First-principles data

Mg8Al (space group I4/mmm) by DFT (r2SCAN) → worst-axis ρ0λ 11.9 ×10⁻¹⁶ Ω m²